First-principles data

With PBEsol+DMFT, we obtain for Sc4ZrFe5 (P4/mmm) (at 2 GPa) an electronic heat capacity coefficient γ of 89.62 mJ/(mol K²).
With PBEsol+DMFT, we obtain for Ba3Nb2TiO9 (P-3m1) (at 5 GPa) an electronic heat capacity coefficient γ of 14.06 mJ/(mol K²).
Calculations on YRh2GaGe (P4/nmm) with PBEsol+DMFT yield an electronic heat capacity coefficient γ of 7.540 mJ/(mol K²).
Calculations on TaMn2B (Cmcm) with PBEsol+DMFT yield an electronic heat capacity coefficient γ of 7.676 mJ/(mol K²).
With PBEsol+DMFT, we obtain for monoclinic Ni₄Au₂Ag₃ (C2/m) an electronic heat capacity coefficient γ of 50.418 mJ/(mol K²).
Calculations on the (0001) surface plane of rhombohedral Ti₃In₂ (R-3m) (14.6 Å film) with PBEsol+DMFT yield an electronic heat capacity coefficient γ of 20.760 mJ/(mol K²).
With PBEsol+DMFT, we obtain for hexagonal Co₆BSn₂ (P-62m) (on the lattice of Co6BGe2) an electronic heat capacity coefficient γ of 66.213 mJ/(mol K²).
Calculations on La3NiAl5 (P-62m) with PBEsol+DMFT yield an electronic heat capacity coefficient γ of 10.278 mJ/(mol K²).
With PBEsol+DMFT, we obtain for CrB-type VB (Cmcm) (-0.75% uniaxial strain along [100]) an electronic heat capacity coefficient γ of 1.786 mJ/(mol K²).
When FeSi (cubic, P213) is measured, the Sommerfeld coefficient is 5.1 mJ/(mol K²) (linear term below 0.1 K, from defect-induced carriers). With PBEsol+DMFT, we obtain for ε-FeSi (-4.5% biaxial strain in the (110) plane) an electronic heat capacity coefficient γ of 3.866 mJ/(mol K²).
Calculations on TiCo5 (Cmmm) with PBEsol+DMFT yield an electronic heat capacity coefficient γ of 59.916 mJ/(mol K²).
Calculations on the (100) surface plane of tetragonal NbGeAs (P4/nmm) (10.7 Å film) with PBEsol+DMFT yield an electronic heat capacity coefficient γ of 4.584 mJ/(mol K²).
Calculations on orthorhombic CsVTe₃ (C222₁) with PBEsol+DMFT yield an electronic heat capacity coefficient γ of 3.810 mJ/(mol K²).
Calculations on hexagonal MgNi₃ (P6₃/mmc) with PBEsol+DMFT yield an electronic heat capacity coefficient γ of 43.76 mJ/(mol K²).
Calculations on trigonal CoNi₃Ge₂ (P3m1) with PBEsol+DMFT yield an electronic heat capacity coefficient γ of 14.868 mJ/(mol K²).
With PBEsol+DMFT, we obtain for hexagonal CaLaPt₂Ni₆B₂ (P6/mmm) an electronic heat capacity coefficient γ of 10.24 mJ/(mol K²).